{"formula": "V8O15", "sg": "P-1", "case": "(011) surface, ending in O over O, O, 2 O and V", "xc": "r²SCAN", "tensile surface stress averaged over directions [N/m]": 0.3}
{"formula": "MnSiO3(010) surface", "sg": "Pbcn", "case": "MnO2-terminated, with Mn beneath", "xc": "r2SCAN+U", "tensile surface stress averaged over directions [N/m]": 0.7}